YSc2Ni (Pnma) by DFT (r2SCAN) → unit cell volume 360.8 Å³, number of formula units Z 4
Sn2TeSe6 (P-31m) by PET-OMat-S+D3(BJ) (machine-learned potential) → conventional cell volume (Z = 1) 234.5 Å³, volume per atom 26.05 Å³
Al3Ni2 (Immm) by r²SCAN+rVV10 → volume of the conventional unit cell 129.2 Å³, number of atoms in the cell 10
HfV2CN2 (I4mm) by DFT (PBEsol) → conventional cell volume 117.5 Å³, number of formula units Z 2
ZnS (P42/mnm) by PET-OMat-S (machine-learned potential) → volume of the unit cell (8 atoms) 170.0 Å³
Ru2InSb5 (Pnma) by r²SCAN+rVV10 → unit-cell volume 718.1 Å³, number of formula units Z 4
Ba2AuAs (Immm) by DFT (r2SCAN) → unit cell volume 253.9 Å³, number of atoms in the cell 8, volume per atom 31.73 Å³
La4MoSbSe2 (P2/m) by HISS → conventional cell volume 246.9 Å³, number of atoms in the cell 8
Mg2GdNi9 (R-3m) by MACE-MPA-0 (machine-learned potential) → cell volume (hexagonal axes, 36 atoms) 481.9 Å³, volume per atom 13.39 Å³
Mg5Ag3 (Cmmm) by DFT (PBEsol) → unit cell volume (16 atoms) 296.4 Å³
TiRuIrIn (F-43m) by DFT (PBEsol) → unit cell volume (16 atoms) 243.9 Å³
HfTi5C4 (P3m1) by r²SCAN+SOC → cell volume V 127.6 Å³, number of formula units Z 1
B5AsN4 (P-3m1) by r²SCAN+rVV10 → unit cell volume 208.8 Å³, number of atoms in the cell 20
I-AuBr (I41/amd) by r²SCAN+D4 → unit cell volume 453.8 Å³, number of atoms in the cell 16
TaW (Cmmm) by DFT (PBE) → volume of the conventional unit cell 68.09 Å³, number of atoms in the cell 4
BiHfCl7 (Pmc21) by rev-vdW-DF2 → unit cell volume 521.1 Å³, number of atoms in the cell 18
PbCdSn2Te4 (P2/m) by DFT (PBEsol) → cell volume V (Z = 1) 245.1 Å³
NaCaAt3 (P63/mmc) by r²SCAN+D3(BJ)-ATM → conventional cell volume (10 atoms) 472.7 Å³
BaZn2Ni (R3m) by OFR2 → conventional cell volume (hexagonal axes, Z = 3) 261.8 Å³
RuAg (P-6m2) by RPBE → conventional cell volume 32.77 Å³, number of atoms in the cell 2
Mg2CdZn3O6 (P31m) by DFT (PBEsol) → unit cell volume (12 atoms) 149.1 Å³
Na2MnScS4 (P2/m) by DFT (r2SCAN) → cell volume 154.4 Å³, number of formula units Z 1
Zr3C (R-3m) by DFT (r2SCAN) → unit cell volume (hexagonal axes, Z = 3) 226.6 Å³
CeThN2Te (Cmmm) by DFT (r2SCAN) → conventional cell volume 427.4 Å³, number of atoms in the cell 20
Rb4Na2Zn2O5 (C2/m) by r²SCAN+rVV10 → cell volume V (26 atoms) 484.6 Å³, volume per atom 18.64 Å³
W2HfTiO8 (Pmmm) by PET-MAD-S 1.6 (machine-learned potential) → cell volume V (12 atoms) 136.2 Å³
ordered Sr2Sb0.5As0.5 (Cmcm) by DFT (r2SCAN) → volume of the conventional unit cell (24 atoms) 850.4 Å³
Y2CuAgC (P4/mmm) by BEEF-vdW → volume of the unit cell (5 atoms) 96.59 Å³
Ca2MgH6 (I4/mmm) by DFT (r2SCAN) → unit cell volume 197.3 Å³, number of atoms in the cell 18
In5P2Bi3 (I-4m2) by r²SCAN+D3(BJ)-ATM → conventional cell volume (Z = 2) 650.2 Å³
NaBiSn2O6 (C2/m) by MACE-MPA-0 (machine-learned potential) → conventional cell volume 338.5 Å³, number of formula units Z 2, volume per atom 16.92 Å³
Ni5Pd2Pt5 (C2/m) by DFT (r2SCAN) → cell volume V 323.8 Å³, number of atoms in the cell 24